First-principles data

When BeGeAs2 [I-42d] (carriers: holes) is calculated with hybrid DFT (HSE06), the mh* in the lightest direction (HSE06) is 0.34 m0, the mh* in the heaviest direction (HSE06) is 0.37 m0, the assured DOS mass md* for holes from HSE06 is 0.41 m0, the p-type Fermi surface complexity factor calculated with the HSE06 hybrid functional is 1.3, the assured hole Fermi surface complexity factor (HSE06) is 1.3 and the minimum vertical separation between the two highest valence bands near the VBM (HSE06) is 0.03 eV.